| compound | space group | functional | result |
|---|---|---|---|
| La2Cl5 | P21/m | r²SCAN+rVV10 | rms displacement of La along the a axis at 298 K 0.108 Å; rms displacement u_rms of La along [010] at T = 298 K 0.089 Å; √⟨u_c²⟩ of La at 298 K 0.105 Å; rms displacement of Cl along the a axis at 298 K 0.117 Å; rms displacement u_rms of Cl along [010] at T = 298 K 0.117 Å; √⟨u_c²⟩ of Cl at 298 K 0.123 Å |
| YMg2Al2 | I4/mmm | r2SCAN | average Bader volume of Y 19.0 Å³; average Bader volume of Mg 7.8 Å³; average Bader volume of Al 37.3 Å³ |
| Ge1 Pt1 Sc1 | No. 62 | r2SCAN | elongation of the Wulff polyhedron 1; degree of flatness of the equilibrium particle shape 1.18; Wulff area fraction of the main facet family 35 %; average surface energy γ_avg of the Wulff particle 1.451 J m⁻²; ΔE_f (5 nm particle) -0.950 eV atom⁻¹; sphericity of the equilibrium crystal shape 0.95 |
| Ge1 Ni1 O2 | No. 12 | r²SCAN+U | ρ 5.95 g cm⁻³; decomposition energy (negative if stable) 546 meV atom⁻¹ |